Calculated properties

Task: estimate the HSE06+BSE result for KZnCoH6 (P312).
Answer: lowest optically allowed excitonic transition energy 2.771 eV

Task: estimate the PET-OMat-S+D3(BJ) (machine-learned potential) result for AgZnNbO4 (I-4) (-1.5% biaxial strain in the (001) plane).
Answer: cell volume per atom 16.5 Å3/atom

Q: What does r2SCAN+U ΔSCF, scaled to measurement give for SrSeO3 (P21/m)?
A: The estimated energy of the first Ce³⁺ 4f–5d absorption band is 3.94 eV.

Q: What does r²SCAN give for Ca3IrO6 (P21/c) (at 300 kelvin)?
A: The phonon frequency below which 50% of the heat is carried for a grain size of 100 nm is 71 1/cm and the phonon frequency below which 90% of the heat is carried for a grain size of 100 nm is 232 1/cm.

Q: What does r²SCAN give for Ba2Pt6BSb (R-3m)?
A: The R at λ = 450 nm is 48 %, the R at λ = 550 nm is 56 %, the R at λ = 633 nm is 57 % and the R at λ = 650 nm is 57 %.

Q: What does r2SCAN+rVV10 give for Sr2PtAs3 (Fmmm)?
A: The unscreened free-electron (Drude) plasma energy is 3.13 eV, the unscreened plasma energy (minimum over polarisation directions) is 1.41 eV, the lowest plasmon energy is 13.43 eV, the solar absorptance αs (opaque) is 58 %, the daylight transmission at 10 nm thickness is 28 % and the hyperbolic window width is 0.00 eV.

Q: What does r²SCAN give for the (101) surface of YbAu2Si2 (I4/mmm) (terminated by half a plane of Yb, with Au beneath)?
A: The E_vac − EF is 3.51 eV.

Q: What does r²SCAN give for NbCrGaC (P-6m2)?
A: The magnetization M is 0.00 μB per atom.

Task: estimate the HSE06 result for Al3AuO6 (P-1).
Answer: cell volume per atom 10.0 Å3/atom

Q: What does r²SCAN give for SrPd4SbP2 (P4/mmm)?
A: The CIE L* is 69, the a* value is 13, the colour coordinate b* is 7 and the chroma in the CIE L*a*b* colour space is 15.

Task: estimate the r²SCAN result for CdZn5Se6 (P3m1) (remark: without LO-TO splitting).
Answer: highest Γ-point phonon frequency 242 1/cm

Task: estimate the vdW-DF2 result for TiMo2S5Se (P3m1).
Answer: calculated Eg 0.00 eV

Q: What does r²SCAN give for Ni2CoGe (I4/mmm)?
A: The Ge 4p orbital occupancy per atom is 3.2 and the Ge 4p-band center vs. EF (occupied states) is -4.96 eV.

Task: estimate the HSE06 result for CaMn2P2 (P-3m1) (uniaxial strain ε = +0.75% along [0001]) (remark: doubtful).
Answer: strain energy per atom 0.313 meV atom⁻¹ and σ (uniaxial, tension positive) 0.705 GPa

Q: What does r²SCAN give for Mg2ZnIn (Pmmm)?
A: The CIE L* is 92, the a* value is -4, the colour coordinate b* is -3 and the chroma in the CIE L*a*b* colour space is 5.

Q: What does r²SCAN give for LaSn (Cmcm)?
A: The phonon cutoff energy is 18 meV.